orthorhombic Pt3Cd (No. 51) was studied in GGA-PBE, where its conventional cell volume equals 131.4 Å³ and its number of atoms in the cell equals 8. Within r²SCAN, orthorhombic Ti2MoAl (No. 40) is found to have a conventional cell volume (16 atoms) of 255.8 Å³. Within LDA, tetragonal LaCu2BiO2Se2 (No. 99) is found to have a conventional cell volume (Z = 1) of 133.9 Å³. Within r²SCAN+rVV10, monoclinic NaGa(SO4)2 (No. 12) is found to have a conventional cell volume (Z = 2) of 277.9 Å³.